DFT results

CoCrO4(011) (Cmcm), terminated by 4 O over Cr, from the bulk band edges; r²SCAN+U; surface electron affinity: 5.81 eV
Ba2CaWO6(110) (I4/m), terminated by a half-occupied layer of Ba over O, from the bulk band edges; HSE; surface electron affinity: 0.57 eV